compound & space group & method & result \\
\hline
Sr3CuFe2O6 & P4/mmm & GGA-PBEsol & unit cell volume 154.0 Å³; number of formula units Z 1 \\
Y₃Au₃Se₄S₂ & R3 & WC & unit cell volume (hexagonal axes, 36 atoms) 915.1 Å³ \\
Zr₁₂Au₄C₉Bi₆ & C2/m & r²SCAN & unit cell volume (Z = 2) 1162 Å³ \\
BaSr2Zn3O6 & C2 & HSE & unit cell volume (Z = 2) 378.6 Å³ \\
Y3Ag2 & Cmmm & r²SCAN & unit cell volume 267.4 Å³; number of atoms in the cell 10; volume per atom 26.74 Å³ \\
AlIn₅P₆ & P3m1 & r²SCAN & unit cell volume (Z = 1) 298.1 Å³ \\
C28H20N2O2S2 & P21/c & r²SCAN+D3(BJ) & unit cell volume (Z = 2) 1057 Å³ \\
rutile-type ruthenia & - & GFN1-xTB (tight binding) & unit cell volume 63.30 Å³; number of atoms in the cell 6 \\